PBE gives orthorhombic barium cadmium antimonide Ba2CdSb2 (space group Cmc21) a conventional cell volume of 776.8 Å³ and a number of atoms in the cell of 20.
optPBE-vdW gives tetragonal CaIr2SiGe (space group I4mm) a conventional cell volume (10 atoms) of 177.8 Å³ and a volume per atom of 17.77 Å³.
r2SCAN+U predicts that cryolite-type Na3CrF6 has a conventional cell volume of 242.8 Å³, a number of formula units Z of 2 and a volume per atom of 12.14 Å³.
PBEsol predicts that trigonal scandium aluminum nitride ScAlN2 (space group P3m1) has a conventional cell volume of 48.92 Å³, a number of formula units Z of 1 and a volume per atom of 12.23 Å³.
r2SCAN predicts that Hg5SeTe4 (space group R3m) has a conventional cell volume (hexagonal axes) of 1029 Å³, a number of formula units Z of 3 and a volume per atom of 34.30 Å³.
r2SCAN predicts that CSi2 (space group C2/m) has a conventional cell volume of 159.5 Å³ and a number of formula units Z of 4.
r2SCAN gives RbYMnWO6 (space group P21) a conventional cell volume of 282.0 Å³ and a number of formula units Z of 2.
r2SCAN gives trigonal Rh2In2Sn intermetallic (space group P-3m1) a conventional cell volume of 95.58 Å³ and a number of formula units Z of 1.
r2SCAN predicts that V3Nb5 (space group P4/mmm) has a conventional cell volume (8 atoms) of 130.2 Å³ and a volume per atom of 16.28 Å³.
r2SCAN gives cubic TmRuGa3 intermetallic (space group Pm-3m) a conventional cell volume of 253.8 Å³ and a number of atoms in the cell of 15.
PBEsol gives VSnGe (space group P3112) a conventional cell volume of 150.1 Å³ and a number of formula units Z of 3.
PBEsol gives orthorhombic ordered In0.6Ga0.4P0.2As0.8 (space group Imm2) a conventional cell volume (20 atoms) of 507.5 Å³ and a volume per atom of 25.37 Å³.
HSE06 predicts that hexagonal NbZn2 intermetallic (space group P6/mmm) has a conventional cell volume (Z = 1) of 46.27 Å³ and a volume per atom of 15.42 Å³.
optB88-vdW predicts that rhombohedral WSSe (space group R3m) has a conventional cell volume (hexagonal axes) of 177.3 Å³ and a number of atoms in the cell of 9.
SevenNet-l3i5 (machine-learned potential) gives tetragonal Zr3Cu2 intermetallic (space group I4/mmm) a conventional cell volume of 188.9 Å³ and a number of formula units Z of 2.
HSE06 predicts that trigonal MgYAu2Cd2 intermetallic (space group P-3m1) has a conventional cell volume of 128.4 Å³ and a number of atoms in the cell of 6.